compound; symmetry; method; remark; total magnetic moment per formula unit [μB]
RuCr₆Sc₄Ge₆; I4mm; PBE; -; 0.00
SnFe₆Si; P4/mmm; v2-sregTM; -; 11.97
K2Na3LiNi2O4; C222; LDA+U; another spin order may be lower; 2.00
KCoSi3O8; P-1; r2SCAN; -; 0.00
TeSO5; P-1; r2SCAN; -; 0.00
MgVB4; P6/mmm; r2SCAN; -; 0.00
SrGa2O4; P21; HSE06; -; 0.00
Na3Ag3Sb2; P-3m1; PBE; -; 0.00